## SnSrBa₂Se₄ [P2/m], (111) facet, SnSrBa2Se4 termination above SnSrBa2Se4, from the bulk band edges
HSE06 results
surface ionization potential: 4.28 eV

## Y₈CN₃S₃ [R3̄m]
r2SCAN results
⟨q_Bader⟩(Y): 1.69 e
⟨q_Bader⟩(C): -2.29 e
⟨q_Bader⟩(N): -2.06 e
⟨q_Bader⟩(S): -1.60 e

## SrH₄O₂BrCl [Cm]
HSE06 results
remark: doubtful: it relaxed to a cell whose proportions differ from the given one's by over 8%
conduction-band effective mass: 0.46 m_e

## RhV₃Ta₂ [P6₃/mmc]
r2SCAN results
elastic shear modulus: 95.0 GPa
Young's modulus E: 251 GPa
Poisson ratio: 0.32
crystallographic density Dx: 11.4 g/cm^3
bulk modulus (K): 230 GPa
universal anisotropy: 0.01

## ordered ZrBr₀.₅Cl₂.₅ [Amm2]
r2SCAN+rVV10 results
effective mass of electrons along the crystallographic c axis: 1.8 m_e
electron effective mass along b: 2.5 m_e
a-axis electron effective mass: 6.6 m_e

## ordered CuI₀.₅Br₀.₂₅Cl₀.₂₅ [I4̄2m]
r2SCAN results
electron effective mass in the ab plane: 0.24 m_e
effective mass of electrons along the crystallographic c axis: 0.22 m_e

## W2Si3 [C2/m]
EV93 results
average DOS within approximately ±0.2 eV of the Fermi level: 0.450 states/eV per atom

## Ta₃B₄ [Immm]
r2SCAN results
elastic modulus c44: 262 GPa
elastic modulus c55: 210 GPa
elastic modulus c66: 265 GPa